AlBiO4 (space group Cmmm); PBEsol; volume of the unit cell 135.0 Å³; number of atoms in the cell 12
trigonal HSi2O3F3 (space group P3); r2SCAN; volume of the unit cell (Z = 1) 104.8 Å³
rhombohedral ZnSiN2 (zinc silicon nitride) (space group R-3m); PBE; volume of the unit cell (hexagonal axes, Z = 3) 105.7 Å³; volume per atom 8.805 Å³
cubic Ba2MgCl6 (space group Fm-3m); r2SCAN; volume of the unit cell 919.8 Å³; number of atoms in the cell 36
Bi5SbS4Te5 (space group Cm); rVV10; volume of the unit cell (Z = 2) 956.1 Å³
tetragonal WCo7 (space group I4/mmm); PBEsol; volume of the unit cell 172.5 Å³; number of atoms in the cell 16
tetragonal Rh2PtIn (space group I-4m2); r2SCAN; volume of the unit cell 124.2 Å³; number of formula units Z 2
Ca4ZnPb2 (space group R-3m); HSE06; volume of the unit cell (hexagonal axes, 21 atoms) 669.5 Å³
β-quartz germanium dioxide; MACE-MPA-0 (machine-learned potential); volume of the unit cell (Z = 3) 150.9 Å³
Pd7Hg (space group Fm-3m); optB88-vdW; volume of the unit cell 515.6 Å³; number of formula units Z 4
trigonal Cd2SnS2Se (space group P3m1); PBEsol; volume of the unit cell (6 atoms) 130.5 Å³
tetragonal CdZn4Se5 (space group I-4m2); PBEsol; volume of the unit cell (20 atoms) 467.7 Å³
tetragonal Ba4SbP (space group P4/mmm); MACE-MPA-0 (machine-learned potential); volume of the unit cell 252.7 Å³; number of atoms in the cell 6
tetragonal Cr2Ni3Zn (space group P4/mmm); PBEsol; volume of the unit cell (12 atoms) 131.1 Å³
rhombohedral RuIrSi4 (space group R-3m); MACE-MPA-0 (machine-learned potential); volume of the unit cell (hexagonal axes) 279.3 Å³; number of formula units Z 3
tetragonal KNiCoF6 (space group P4mm); r2SCAN+U; volume of the unit cell 122.0 Å³; number of formula units Z 1